First-principles data

Compound & Space group & System & Theory & Result \\
\hline
Ni4 Sc1 Si4 Zr2 & Immm, #71 & - & r2SCAN & B0 168 GPa \\
Ca1 K2 Te4 Th1 & P2/m, #10 & - & HSE06 & calculated Eg 1.94 eV \\
In1 Ni2 Sb1 Zr2 & I-42d, #122 & - & r2SCAN & Zr-site Vzz -2.39 ×10²¹ V/m²; asymmetry parameter of the electric field gradient at Zr 0.93; absolute value of the nuclear quadrupole coupling constant of zirconium 10.2 MHz; highest Zr NQR frequency 2.72 MHz; Ni-site Vzz 2.13 ×10²¹ V/m²; asymmetry parameter of the electric field gradient at Ni 0.96 \\
Sc6CuTe2 & P-62m & - & r2SCAN & mean atomic volume 21.9 Å³ per atom \\
C3H12NNaO8P2 & P-1, #2 & conduction-band electrons & HSE06 + SOC & peak relaxation-time-normalized power factor at room temperature 5.2 ×10¹⁰ W/(m K² s); peak relaxation-time-normalized power factor at 600 K 11 ×10¹⁰ W/(m K² s); peak relaxation-time-normalized power factor at 900 K 14 ×10¹⁰ W/(m K² s) \\
Hf1 Ni5 P4 & Immm, #71 & - & r2SCAN & unscreened Drude plasma energy 3.93 eV; minimum unscreened plasma energy over polarizations 2.80 eV; position of the lowest plasmon resonance 20.07 eV; solar absorptance at zero transmittance 45 %; T_lum (film thickness 10 nm) 28 %; spectral width of the indefinite-permittivity range 0.00 eV \\
Hf1 Mn1 O6 Pt1 & P42nm, #102 & - & r2SCAN+U & Pugh ratio (K/G) 2.52; longitudinal sound velocity 6.39 km s⁻¹; transverse acoustic velocity 3.26 km s⁻¹; average sound velocity 3.65 km s⁻¹; Debye temperature TD 489 K; minimum lattice thermal conductivity κ_min 1.5 W/m·K \\
K2AgAuO4 & Amm2 & - & r2SCAN shifted to the HSE06 gap & refractive index for 589 nm light polarised parallel to the a-axis 2.34; refractive index n along [010] at λ = 589 nm 1.63; refractive index for 589 nm light polarised parallel to the c-axis 2.15 \\